Simulation summary

Q: What does r²SCAN+rVV10 give for Ir2SiO7 (P2)?
A: The net magnetic moment per formula unit is 0.00 μB.